- CaMgAuZn in No. 216: r2SCAN CIELAB lightness 94, a* -2, color parameter b* 9, chroma C* 10
- Li2Al(CO3)(PO4) in P21/m: r2SCAN electric field gradient Vzz at Li 0.121 ×10²¹ V/m², ηQ(Li) 0.85, size of the Li NMR quadrupolar coupling CQ 0.117 MHz, max. NQR freq. (Li) 0.065 MHz, electric field gradient Vzz at Al -0.74 ×10²¹ V/m², ηQ(Al) 0.19
- KCrP2Se3S4 in No. 5: HSE06 calculated band gap Eg 2.69 eV
- CeAg2SnBr8 in No. 10: HSE06 max abs(m) in Ce atomic spheres 0.99 μB, max abs(m) in Sn atomic spheres 0.12 μB
- Ba8P5H in No. 82: r2SCAN+rVV10 shifted to the HSE06 gap ordinary refractive index at 589 nm 3.56, n (E ∥ c, λ = 589 nm) 4.00
- Al5Ga3N8 in No. 21, [100] axis strained uniaxially by +1.5%: mBJ calculated band gap Eg 3.74 eV
- ScSi/InAlAs2(001) Schottky contact: r2SCAN with HSE06 band edges (remark: this method failed a lab check: a barrier's change between two contacts on one III–V crystal; this method failed a lab check: a barrier's change between two nitrides or other such compounds on Si or Ge) electron barrier height 0.275 eV, hole barrier height 1.08 eV
- HfTaNbC3 in P3m1, +2.4% biaxial strain in the (11-20) plane, other dimensions held: rev-vdW-DF2 D(E) averaged from about 0.2 eV below to about 0.2 eV above EF 0.303 states/eV per atom